| crystal | space group | method | remark | result |
|---|---|---|---|---|
| Ca6N3IF2 | P-3m1 | r2SCAN shifted to the HSE06 gap+SOC | - | theoretical absorption onset energy minus bandgap 0.64 eV; direct-transition absorption onset at α = 10 × 10⁴ cm⁻¹ 3.55 eV; optical absorption coefficient for vertical transitions at a wavelength of 589 nm 0.00 per μm; maximum theoretical PV efficiency for a 0.5-micrometer-thick absorber (direct absorption only) 4.3 % |
| Pb3GeBr6Cl2 | C2/m | r2SCAN shifted to the HSE06 gap+SOC | - | theoretical absorption onset energy minus bandgap 0.19 eV; direct-transition absorption onset at α = 10 × 10⁴ cm⁻¹ 3.07 eV; optical absorption coefficient for vertical transitions at a wavelength of 589 nm 0.00 per μm; maximum theoretical PV efficiency for a 0.5-micrometer-thick absorber (direct absorption only) 10.2 % |
| Pb2SnAs2S6 | P-3 | r2SCAN shifted to the HSE06 gap+SOC | - | theoretical absorption onset energy minus bandgap 0.47 eV; direct-transition absorption onset at α = 10 × 10⁴ cm⁻¹ 1.64 eV; optical absorption coefficient for vertical transitions at a wavelength of 589 nm 20 per μm; maximum theoretical PV efficiency for a 0.5-micrometer-thick absorber (direct absorption only) 19.1 % |
| TlGeVCl6 | P312 | r2SCAN+U+rVV10 shifted to the HSE06 gap | - | theoretical absorption onset energy minus bandgap 0.03 eV; direct-transition absorption onset at α = 10 × 10⁴ cm⁻¹ 1.93 eV; optical absorption coefficient for vertical transitions at a wavelength of 589 nm 16 per μm; maximum theoretical PV efficiency for a 0.5-micrometer-thick absorber (direct absorption only) 22.1 % |
| Mg3CrN3 | P6_3/mmc | r2SCAN shifted to the HSE06 gap | - | theoretical absorption onset energy minus bandgap 0.02 eV; direct-transition absorption onset at α = 10 × 10⁴ cm⁻¹ 1.64 eV; maximum theoretical PV efficiency for a 0.5-micrometer-thick absorber (direct absorption only) 29.7 % |
| BaAg2RuBr8 | P-1 | r2SCAN+rVV10 shifted to the HSE06 gap | - | theoretical absorption onset energy minus bandgap 0.13 eV; direct-transition absorption onset at α = 10 × 10⁴ cm⁻¹ 1.24 eV; optical absorption coefficient for vertical transitions at a wavelength of 589 nm 9.2 per μm; maximum theoretical PV efficiency for a 0.5-micrometer-thick absorber (direct absorption only) 28.1 % |
| FeICl5 | C2/c | r2SCAN+U+rVV10 shifted to the HSE06 gap | - | theoretical absorption onset energy minus bandgap 0.67 eV; direct-transition absorption onset at α = 10 × 10⁴ cm⁻¹ 2.02 eV; maximum theoretical PV efficiency for a 0.5-micrometer-thick absorber (direct absorption only) 14.3 % |
| C18H11IN2O | P-1 | r2SCAN+rVV10 shifted to the HSE06 gap | - | theoretical absorption onset energy minus bandgap 0.03 eV; direct-transition absorption onset at α = 10 × 10⁴ cm⁻¹ 2.85 eV; optical absorption coefficient for vertical transitions at a wavelength of 589 nm 0.00 per μm; maximum theoretical PV efficiency for a 0.5-micrometer-thick absorber (direct absorption only) 7.3 % |
| BaBi7Ti6O24 | P1 | r2SCAN shifted to the HSE06 gap | - | theoretical absorption onset energy minus bandgap 0.45 eV; direct-transition absorption onset at α = 10 × 10⁴ cm⁻¹ 4.31 eV; optical absorption coefficient for vertical transitions at a wavelength of 589 nm 4.2 per μm; maximum theoretical PV efficiency for a 0.5-micrometer-thick absorber (direct absorption only) 17.9 % |
| V3SeI7 | P1 | r2SCAN+U+rVV10 shifted to the HSE06 gap | - | theoretical absorption onset energy minus bandgap 0.11 eV; direct-transition absorption onset at α = 10 × 10⁴ cm⁻¹ 1.63 eV; optical absorption coefficient for vertical transitions at a wavelength of 589 nm 12 per μm; maximum theoretical PV efficiency for a 0.5-micrometer-thick absorber (direct absorption only) 29.6 % |
| FeSc7Cl12 | R-3 | r2SCAN shifted to the HSE06 gap | - | theoretical absorption onset energy minus bandgap 0.03 eV; optical absorption coefficient for vertical transitions at a wavelength of 589 nm 8.7 per μm; maximum theoretical PV efficiency for a 0.5-micrometer-thick absorber (direct absorption only) 11.1 % |
| NpPuO4 | R-3m | r2SCAN shifted to the HSE06 gap | - | theoretical absorption onset energy minus bandgap 0.57 eV; direct-transition absorption onset at α = 10 × 10⁴ cm⁻¹ 2.93 eV; optical absorption coefficient for vertical transitions at a wavelength of 589 nm 0.00 per μm; maximum theoretical PV efficiency for a 0.5-micrometer-thick absorber (direct absorption only) 4.6 % |
| C12H10Cl2Cu2N2 | P2_1/c | r2SCAN+rVV10 shifted to the HSE06 gap | - | theoretical absorption onset energy minus bandgap 0.06 eV; direct-transition absorption onset at α = 10 × 10⁴ cm⁻¹ 2.28 eV; maximum theoretical PV efficiency for a 0.5-micrometer-thick absorber (direct absorption only) 24.4 % |
| Bi2AuPuO8 | P-1 | r2SCAN shifted to the HSE06 gap | - | theoretical absorption onset energy minus bandgap 0.40 eV; direct-transition absorption onset at α = 10 × 10⁴ cm⁻¹ 2.74 eV; optical absorption coefficient for vertical transitions at a wavelength of 589 nm 0.00 per μm; maximum theoretical PV efficiency for a 0.5-micrometer-thick absorber (direct absorption only) 12.1 % |
| AuGe12Si16P3 | P1 | r2SCAN shifted to the HSE06 gap | - | theoretical absorption onset energy minus bandgap 0.41 eV; direct-transition absorption onset at α = 10 × 10⁴ cm⁻¹ 1.81 eV; optical absorption coefficient for vertical transitions at a wavelength of 589 nm 18 per μm; maximum theoretical PV efficiency for a 0.5-micrometer-thick absorber (direct absorption only) 10.0 % |
| Na2LaBiS4 | P2/m | r2SCAN+rVV10 shifted to the HSE06 gap | - | theoretical absorption onset energy minus bandgap 0.44 eV; direct-transition absorption onset at α = 10 × 10⁴ cm⁻¹ 3.63 eV; optical absorption coefficient for vertical transitions at a wavelength of 589 nm 0.00 per μm; maximum theoretical PV efficiency for a 0.5-micrometer-thick absorber (direct absorption only) 4.2 % |
| KAtF2 | R-3m | r2SCAN shifted to the HSE06 gap | - | theoretical absorption onset energy minus bandgap 2.63 eV; direct-transition absorption onset at α = 10 × 10⁴ cm⁻¹ 5.54 eV; optical absorption coefficient for vertical transitions at a wavelength of 589 nm 0.00 per μm; maximum theoretical PV efficiency for a 0.5-micrometer-thick absorber (direct absorption only) 0.5 % |
| Y3O3Se | R-3 | r2SCAN shifted to the HSE06 gap | - | theoretical absorption onset energy minus bandgap 0.51 eV; direct-transition absorption onset at α = 10 × 10⁴ cm⁻¹ 1.83 eV; optical absorption coefficient for vertical transitions at a wavelength of 589 nm 15 per μm; maximum theoretical PV efficiency for a 0.5-micrometer-thick absorber (direct absorption only) 18.1 % |
| Ag3UI2Br6 | C2/m | r2SCAN+U shifted to the HSE06 gap | - | theoretical absorption onset energy minus bandgap 0.11 eV; direct-transition absorption onset at α = 10 × 10⁴ cm⁻¹ 1.71 eV; optical absorption coefficient for vertical transitions at a wavelength of 589 nm 6.5 per μm; maximum theoretical PV efficiency for a 0.5-micrometer-thick absorber (direct absorption only) 28.2 % |
| CaAgBiTe3 | P21/m | r2SCAN shifted to the HSE06 gap+SOC | - | theoretical absorption onset energy minus bandgap 0.28 eV; direct-transition absorption onset at α = 10 × 10⁴ cm⁻¹ 1.39 eV; optical absorption coefficient for vertical transitions at a wavelength of 589 nm 43 per μm; maximum theoretical PV efficiency for a 0.5-micrometer-thick absorber (direct absorption only) 16.2 % |
| KCu2TeCl8 | P-1 | r2SCAN+rVV10 shifted to the HSE06 gap | - | theoretical absorption onset energy minus bandgap 0.01 eV; direct-transition absorption onset at α = 10 × 10⁴ cm⁻¹ 0.95 eV; optical absorption coefficient for vertical transitions at a wavelength of 589 nm 2.2 per μm; maximum theoretical PV efficiency for a 0.5-micrometer-thick absorber (direct absorption only) 26.1 % |
| RbPrHgTe3 | Cmcm | r2SCAN+rVV10 shifted to the HSE06 gap | 4f levels left out | theoretical absorption onset energy minus bandgap 0.20 eV; direct-transition absorption onset at α = 10 × 10⁴ cm⁻¹ 2.42 eV; optical absorption coefficient for vertical transitions at a wavelength of 589 nm 3.7 per μm; maximum theoretical PV efficiency for a 0.5-micrometer-thick absorber (direct absorption only) 24.8 % |
| MgV2Ir3Sb3 | Cc | r2SCAN shifted to the HSE06 gap | - | theoretical absorption onset energy minus bandgap 0.28 eV; direct-transition absorption onset at α = 10 × 10⁴ cm⁻¹ 1.81 eV; optical absorption coefficient for vertical transitions at a wavelength of 589 nm 26 per μm; maximum theoretical PV efficiency for a 0.5-micrometer-thick absorber (direct absorption only) 26.0 % |
| LiNb3Rh4Bi4 | I-42m | r2SCAN shifted to the HSE06 gap | - | theoretical absorption onset energy minus bandgap 0.58 eV; direct-transition absorption onset at α = 10 × 10⁴ cm⁻¹ 1.94 eV; optical absorption coefficient for vertical transitions at a wavelength of 589 nm 34 per μm; maximum theoretical PV efficiency for a 0.5-micrometer-thick absorber (direct absorption only) 16.7 % |